MgTiNi4 intermetallic in F-43m, Cu substitutional on Ni, 1 in 16
functional: BEEF-vdW
electronic DOS in a window of about ±0.4 eV centered on the Fermi energy: 0.901 states/eV per atom

Sc5Ir3 intermetallic in P6_3/mcm, neutral Sc vacancy (8-fold site), 32-atom cell
functional: HSE
electronic DOS in a window of about ±0.4 eV centered on the Fermi energy: 0.532 states/eV per atom

YZr2Pt2Rh intermetallic in I4mm
functional: r²SCAN
electronic DOS in a window of about ±0.4 eV centered on the Fermi energy: 0.698 states/eV per atom
ω_max(Γ) of the simulation cell: 203.6 cm-1

indium iron fluoride (InFeF3) in Pm-3m, Pb substitutional on In, 1 in 8
functional: r²SCAN
remark: doubtful: the cells may be in different spin or electronic states, so their differences needn't come from the stated change
electronic DOS in a window of about ±0.4 eV centered on the Fermi energy: 0.498 states/eV per atom

BaAl4 intermetallic in I4/mmm, under -1.5% of biaxial strain in the (001) plane
functional: r2SCAN+D4
electronic DOS in a window of about ±0.4 eV centered on the Fermi energy: 0.264 states/eV per atom

Zr5TaSi4 in P4/m, neutral H interstitial, 30-atom cell
functional: r2SCAN+SOC
electronic DOS in a window of about ±0.4 eV centered on the Fermi energy: 0.519 states/eV per atom

Zr2Cu4SiGe3 in Amm2
functional: r²SCAN
electronic DOS in a window of about ±0.4 eV centered on the Fermi energy: 0.287 states/eV per atom
ω_max(Γ) of the simulation cell: 437.4 cm-1
enthalpy of mixing ΔH_mix from the I4/mmm end members ZrCu2Si2 and ZrCu2Ge2: 1.827 meV per atom

palladium silicide in P31m
functional: AM05
electronic DOS in a window of about ±0.4 eV centered on the Fermi energy: 0.208 states/eV per atom

Hf6MnInBi intermetallic in P-6
functional: v2-sregTM
electronic DOS in a window of about ±0.4 eV centered on the Fermi energy: 0.930 states/eV per atom

calcium scandium platinum phosphide (Ca2ScPt7P3) in I-4m2
functional: HSE
electronic DOS in a window of about ±0.4 eV centered on the Fermi energy: 0.236 states/eV per atom

potassium titanium tantalum oxide (K3TiTa2O9) in P-3m1, neutral Ti on the K site (site 1 of 2), 30-atom cell
functional: r2SCAN+D3(BJ)
electronic DOS in a window of about ±0.4 eV centered on the Fermi energy: 0.224 states/eV per atom

Ba2Mg4GaSn3 intermetallic in C222
functional: r²SCAN
electronic DOS in a window of about ±0.4 eV centered on the Fermi energy: 0.336 states/eV per atom

barium magnesium oxide (Ba3MgO) in Pm-3m
functional: mBEEF
electronic DOS in a window of about ±0.4 eV centered on the Fermi energy: 0.856 states/eV per atom

Co4InSe8 in F-43m, Ge substituting for In, 1 in 4
functional: GGA-PBEsol
electronic DOS in a window of about ±0.4 eV centered on the Fermi energy: 0.592 states/eV per atom

KAgN2S6 in R3m
functional: GGA-PBEsol
electronic DOS in a window of about ±0.4 eV centered on the Fermi energy: 0.426 states/eV per atom
ω_max(Γ) of the simulation cell: 843.7 cm-1

Sc2Mn3Sn intermetallic in C2/m
functional: HISS
electronic DOS in a window of about ±0.4 eV centered on the Fermi energy: 0.436 states/eV per atom
DOS spin polarization near E_F: -39.05 %
largest atomic spin magnetic moment: 4.312 Bohr magnetons